DFT results

DFT (r2SCAN) gives CrPSe3 (space group C2/m, monoclinic) a conventional cell volume of 481.8 Å³ and a number of formula units Z of 4.

PET-OMAD-S+D3(BJ) (machine-learned potential) gives InGaAl4N6 (space group Cm, monoclinic) a conventional cell volume (Z = 2) of 268.2 Å³.

PBE+D3(BJ) predicts that ordered Cs0.5Rb0.5SnI3 (space group P4/mmm, tetragonal) has a conventional cell volume of 483.5 Å³ and a number of atoms in the cell of 10.

MACE-MPA-0 (machine-learned potential) gives rock-salt MgS a conventional cell volume (Z = 4) of 141.8 Å³.

DFT-PBEsol predicts that InGa2AlSb4 (space group R3m, rhombohedral) has a conventional cell volume (hexagonal axes) of 724.5 Å³ and a number of formula units Z of 3.

DFT (r2SCAN) predicts that Ba2Au3In4Ge (space group P-4m2, tetragonal) has a conventional cell volume of 263.9 Å³, a number of formula units Z of 1 and a volume per atom of 26.39 Å³.

DFT (r2SCAN) predicts that ordered Mg0.2Zn0.8Co2Si (space group I4/m, tetragonal) has a conventional cell volume (40 atoms) of 436.4 Å³.

DFT-PBE predicts that Co3ZnF8 (space group P2/m, monoclinic) has a conventional cell volume (12 atoms) of 144.9 Å³.